Compound  Space group  Functional  Result
BaPt2Zn3  No. 191  DFT-PBEsol  unit cell volume (6 atoms) 114.0 Å³
rock-salt CaO  Fm-3m  rigid-ion Morse (force field)  unit cell volume 108.9 Å³; number of atoms in the cell 8
Fe4Co3Pd  I41/amd  PET-OMat-S (machine-learned potential)  unit cell volume (Z = 4) 389.3 Å³; volume per atom 12.16 Å³
NaIr4P12  No. 204  DFT-r2SCAN  volume of the conventional unit cell (34 atoms) 527.7 Å³; volume per atom 15.52 Å³
weberite-type Ag2NiCrF7  Imma  r²SCAN+U  unit cell volume 574.6 Å³; number of atoms in the cell 44
MnPtAuZn  No. 119  DFT-r2SCAN  volume of the conventional unit cell (8 atoms) 122.1 Å³; volume per atom 15.26 Å³
CoNiAl2  No. 225  DFT-r2SCAN  volume of the unit cell 187.2 Å³; number of formula units Z 4
TiPt3  No. 59  PET-OMat-S (machine-learned potential)  conventional cell volume (8 atoms) 123.2 Å³